Calculated properties

PBEsol, harmonic run on ThZn4 (I4/mmm) finished: maximum phonon frequency (PBEsol) = 249 cm-1, PBEsol frequency of the most unstable phonon mode (negative, or 0 if no mode is unstable) = 0 cm-1, minimum PBEsol ω_opt at Γ (< 0 if imaginary) = 67 cm-1, isochoric heat capacity at T = 298 K from harmonic lattice dynamics (DFT-PBEsol) = 119.5 J/(mol K), Zn-projected mean phonon frequency from PBEsol = 148 cm-1, DFT-PBEsol per-axis ⟨u²⟩^(1/2) of Zn at T = 298 K = 0.107 Å
PBEsol, harmonic run on Cs2LiYBr6 (Fm-3m) finished: maximum phonon frequency (PBEsol) = 244 cm-1, PBEsol frequency of the most unstable phonon mode (negative, or 0 if no mode is unstable) = 0 cm-1, minimum PBEsol ω_opt at Γ (< 0 if imaginary) = 15 cm-1, isochoric heat capacity at T = 298 K from harmonic lattice dynamics (DFT-PBEsol) = 243 J/(mol K), PBEsol frequency of the octahedral tilting mode (imaginary modes shown as negative) = 15 cm-1